DFT results

According to r2SCAN+U, delafossite CuCoO2 (space group R-3m) (at 600 K) has a median mean free path of heat-carrying phonons of 48 nm, a median group speed of heat-conducting phonon modes of 4.2 km/s and a median lifetime of heat-carrying phonons of 10 ps.
At the r2SCAN level, YbMoO₄Cl (space group P1̄, #2) (temp. 600 K) shows a median mean free path of heat-carrying phonons of 9.9 nm, a median group speed of heat-conducting phonon modes of 2.4 km/s and a median lifetime of heat-carrying phonons of 3.7 ps.
According to r2SCAN, BaAlGeF (space group P4/nmm, #129) (temp. 300 K) has a median mean free path of heat-carrying phonons of 20 nm, a median group speed of heat-conducting phonon modes of 2.0 km/s and a median lifetime of heat-carrying phonons of 11 ps.
At the r2SCAN+rVV10 level, CuGaSnSe₄ (space group I4̄, #82) (temp. 300 K) shows a median mean free path of heat-carrying phonons of 82 nm, a median group speed of heat-conducting phonon modes of 1.9 km/s and a median lifetime of heat-carrying phonons of 40 ps.